Calculated properties

compound  space group  case  method  result
Ag3AlGa2S6  P31m  P31m order with 33% unlike pairs  HSE06  mean atomic volume 18.7 A^3/atom
BaSr3Al8  R3m  -  r²SCAN  DOS at the Fermi level 0.49 per eV per atom
Cu$_2$LaAsN  Cmcm  -  r²SCAN  ε″ (interband, 3 eV) 9.1; ε″ (interband, 5 eV) 7.5
LiPaI4  C2/m  -  r²SCAN+rVV10 shifted to the HSE06 gap  calculated absorption onset energy minus bandgap 0.08 eV; direct absorption onset at α = 10 μm⁻¹ 1.45 eV; α$_{dir}$(589 nm) 0.80 per μm; ideal solar conversion efficiency of a 0.5 micron thick PV cell without phonon-assisted absorption 22.4 %